First-principles data

La2ReO5(CN) (No. 6) | r²SCAN+rVV10 | magnetic moment 0.0 μB per atom
K2CrCl6 (I4/mmm) | r²SCAN+rVV10 (remark: the magnetic order is undecided) | magnetic moment 0.0 μB per atom
AgFeIn4O8 (No. 216) | r²SCAN+U | magnetic moment 0.0 μB per atom
ZrIBr (No. 12) | r²SCAN+rVV10 | magnetic moment 0.0 μB per atom